Within PET-OMat-S (machine-learned potential), Si substituting for Al (5-fold site) in Ca2MgZn4Al3 [C222] (1 in 9) is found to have a ΔE$_{sub}$ of -0.28 eV.
Within DFT (r2SCAN), the (010) surface plane of ScRhGa$_{2}$ [Cmcm, no. 63] (outermost layer Sc, subsurface 2 Ga) is found to have a vacuum work function of 3.51 eV.
Within r2SCAN+U, WMoO4 [Cmmm] is found to have a mean atomic volume of 11.8 Å³/atom.
MgLaAl$_{2}$ [P4/mmm, no. 123] was studied in optPBE-vdW, where its lowest zone-centre optic mode frequency (negative when imaginary) equals 83.60 cm^-1.